Calculated properties

compound, space group, method, dimensionless e-ph coupling constant
V6RhCu, Pm-3, linear response in r²SCAN, 0.55